Simulation summary

| crystal | space group | case | theory | magnetic moment [μB per atom] |
|---|---|---|---|---|
| Mg$_7$Ti$_9$N$_{16}$ | P$\bar{4}$2m | - | DFT-r2SCAN | 0.00 |
| Sc$_3$MgCo$_2$ | P4/mmm | - | DFT-r2SCAN | 0.18 |
| Zr$_4$CrZn$_3$ (110) surface | P4/mmm | 4.6 Å film | DFT (LDA) | 0.04 |
| AuWSbO6 | C2/c | - | r2SCAN+U | 0.00 |
| Pd$_2$F$_5$ | C2/c | - | DFT-r2SCAN | 0.00 |
| YFe$_4$Ge$_6$ | I$\bar{4}$2m | - | DFT-r2SCAN | 0.00 |
| CoIn2 | Fm-3m | on the lattice of PdIn2 | DFT-HSE06 | 0.59 |
| Ta$_2$W$_2$Co | I4/mmm | on the lattice of Ta2W2Ru | optB88-vdW | 0.23 |
| GaRuO$_4$ | P$\bar{4}$2$_1$m | - | DFT-HSE06 | 0.00 |
| Co$_4$PdPt$_4$ | I4/mmm | - | DFT-r2SCAN | 1.06 |
| platinum manganese | P4/mmm | - | DFT-r2SCAN | 0.00 |
| Y$_3$InO | P1 | - | r2SCAN+rVV10 | 0.19 |
| FeTiAsSe$_2$ | C2/m | - | r2SCAN+rVV10 | 0.00 |
| YNi$_6$Si$_6$ | P$\bar{4}$b2 | - | DFT-r2SCAN | 0.00 |
| InIrO | P1 | - | DFT-r2SCAN | 0.00 |
| La$_4$CoRu$_3$Si$_4$ | P$\bar{4}$m2 | - | DFT-r2SCAN | 0.00 |